GaFeF6 (space group R-3, rhombohedral)
functional: r2SCAN+U
shear modulus of elasticity: 44 GPa
E: 92 GPa

GaAlP2 (space group I-42d), P vacancy, in the growth that favours it most
functional: r2SCAN with HSE06 band edges
remark: further charges may be stable
defect formation energy at mid-gap: 2.95 eV

Ir2NiSr2 (space group Immm, orthorhombic)
functional: DFT-r2SCAN
total DOS at the Fermi energy calculated with SOC: 0.47 per eV per atom

CoNaRbO3 (space group C2/c, monoclinic)
functional: r2SCAN+U
cell volume per atom: 14 Å³/atom

Ni6Pd9In (space group P4/mmm)
functional: DFT-r2SCAN
ΔEf: -0.1 eV/atom

Mn3TeO6 (space group R-3), at 600 K
functional: r2SCAN+U
phonon frequency at 50% of cumulative κ_lat (grain size 100 nm): 65 cm⁻¹
phonon frequency at 90% of cumulative κ_lat (grain size 100 nm): 179 cm⁻¹

Sn2ZnPdCa (space group I-4m2, tetragonal)
functional: DFT-r2SCAN
electric field gradient (EFG) Vzz at calcium nuclei: 0.39 ×10²¹ V/m²
quadrupole asymmetry parameter for calcium: 0.00
Ca NQCC (absolute value): 0.385 MHz
highest nuclear quadrupole resonance frequency of calcium: 0.082 MHz
electric field gradient (EFG) Vzz at zinc nuclei: -0.74 ×10²¹ V/m²
quadrupole asymmetry parameter for zinc: 0.00

BaSnSi3O9 (space group P-6c2), at 300 K
functional: DFT-r2SCAN
frequency below which phonons contribute 50% of κL: 52 cm⁻¹
frequency below which phonons contribute 90% of κL: 262 cm⁻¹

Ni2Pt4Co3, (100) film, thickness ≈ 8 Å, indices referred to the ordered cell, Cu substituted for the outermost Pt
functional: DFT-PBEsol
average nearest-neighbor distance: 2.455 angstrom
thickness t measured between outermost atomic centres: 6.214 angstrom
distance from a substituted site to the nearest host atom in the film: 2.463 angstrom

CrGaSe3 (space group Cmc21, orthorhombic)
functional: DFT-HSE06
calculated E_gap: 1.5 eV

Cmcm HfGe2(010)/P6322 Ni3N(0001)
functional: r2SCAN+rVV10
W_sep: 3.96 J/m2
shortest nearest-neighbour distance across the interface: 2.38 angstrom
CPD: -1.56 eV

RhCaCl6 (space group R-3, rhombohedral)
functional: DFT-r2SCAN
ΔEf: -1.4 eV/atom

InCa6O8 (space group Fm-3m, cubic)
functional: DFT-HSE06
calculated E_gap: 0.0 eV

Fm-3m ThN(111)/C2/c Nb2O5(001)
functional: r2SCAN+rVV10
remark: this method failed a lab check: work of separation
W_sep: 2.93 J/m2

Fe2ScYGe2C (space group Cm, monoclinic)
functional: DFT-r2SCAN
remark: metallic, and in good metals electrons carry most of the heat
K/G: 1.68
longitudinal elastic wave velocity (vl): 5.81 km/s
vt: 3.35 km/s
Debye velocity: 3.72 km/s
Debye temperature: 442 K
minimal lattice thermal conductivity (k_min): 1.1 W/m-K

Y3Bi2Se (space group P-3m1)
functional: r2SCAN+rVV10
shear modulus of elasticity: 41.1 GPa
E: 102 GPa
Poisson's coefficient ν: 0.25
D_calc: 7.40 g/cc
bulk modulus (K): 67.1 GPa
universal elastic anisotropy (AU): 1.1